We ran DFT-r2SCAN on strontium indate (SrIn$_{2}$O$_{4}$) [Fd$\bar{3}$m] and found that its B/G is 4.18, its v$_{l}$ is 5.34 km s⁻¹, its v$_{t}$ is 2.27 km s⁻¹, its average sound velocity is 2.57 km s⁻¹, its Debye temperature is 309 K and its κ$_{L}$,min is 0.90 W m⁻¹ K⁻¹.
When Sc2Mo3O12 [Pbcn] is calculated with DFT-r2SCAN, the compression modulus is 33 GPa.
When HfNb$_{4}$Ir$_{5}$ [P4/mmm] is calculated with DFT-r2SCAN, the mean Hf Bader volume is 12.0 Å3, the mean Nb Bader volume is 12.8 Å3 and the mean Ir Bader volume is 19.6 Å3.
We ran PET-OMAD-S (machine-learned potential) on Y$_{3}$PtZn$_{3}$Si$_{2}$ [P$\bar{6}$2m] and found that its frequency of the lowest Γ-point optical mode (negative values denote imaginary frequencies) is 111.3 1/cm.